- Y4Ga2C [I4/mmm]: r2SCAN shortest Y–C bond length 2.44 Å, shortest Y–Ga bond length 2.88 Å
- CaNb₂O₆ [C2/m]: r2SCAN shortest Nb–O bond length 1.81 Å, shortest Ca–O bond length 2.33 Å
- YCuAl₂ [Cmcm]: r2SCAN shortest Cu–Al bond length 2.38 Å, shortest Y–Cu bond length 3.13 Å
- Y₃HfP₄ [Cmmm]: r2SCAN shortest Hf–P bond length 2.69 Å, shortest Y–P bond length 2.77 Å